{"formula": "Ti4O5F", "sg": "C2", "xc": "r²SCAN", "net moment [μB/atom]": 0.00}
{"formula": "orthorhombic AgF2", "sg": "No. 64", "xc": "r2SCAN+rVV10", "net moment [μB/atom]": 0.00}
{"formula": "monoclinic MgTeO4", "sg": "No. 14", "xc": "r2SCAN+rVV10", "net moment [μB/atom]": 0.00}
{"formula": "orthorhombic Re2FeAl", "sg": "No. 47", "xc": "optB88-vdW", "net moment [μB/atom]": 0.24}
{"formula": "tetragonal MgMnCo2", "sg": "No. 123", "xc": "LDA", "net moment [μB/atom]": 0.85}
{"formula": "SrPtAsO6", "sg": "P312", "xc": "r²SCAN", "net moment [μB/atom]": 0.11}
{"formula": "tetragonal Fe2GaO4", "sg": "No. 76", "xc": "r2SCAN+U", "net moment [μB/atom]": 0.00, "measured": "Fe2GaO4 (spinel, Fd-3m): saturation moment per atom 0.679 μB (quenched)"}
{"formula": "tetragonal Nb5Ga3", "sg": "No. 140", "xc": "r²SCAN", "net moment [μB/atom]": 0.00}
{"formula": "NdN", "sg": "F-43m", "xc": "r²SCAN", "remark": "4f moments left out", "net moment [μB/atom]": 0.00, "measured": "NdN (NaCl type, Fm-3m): saturation moment per atom 1.55 μB (0 K)"}
{"formula": "monoclinic Ce2PdGe", "sg": "No. 11", "xc": "PBEsol", "net moment [μB/atom]": 0.37}
{"formula": "hexagonal GdTiO3", "sg": "No. 194", "xc": "MS-PBEl", "net moment [μB/atom]": 1.36, "measured": "GdTiO3 (phase not stated): saturation moment per atom 1.2 μB (4.2 K, saturation at 6.0 T, magnetization)"}
{"formula": "hexagonal Fe2Ni7", "sg": "No. 189", "xc": "PBEsol", "net moment [μB/atom]": 1.05}
{"formula": "Ba2AgAu6", "sg": "P2/m", "xc": "r²SCAN", "net moment [μB/atom]": 0.00}
{"formula": "monoclinic C16H16Au2Cl4CuN10", "sg": "No. 12", "xc": "r2SCAN+rVV10", "net moment [μB/atom]": 0.00}
{"formula": "monoclinic Cs2U3WO12", "sg": "No. 12", "xc": "r2SCAN+U", "net moment [μB/atom]": 0.00}
{"formula": "triclinic Hf2O3Se", "sg": "No. 2", "xc": "r2SCAN+rVV10", "net moment [μB/atom]": 0.00}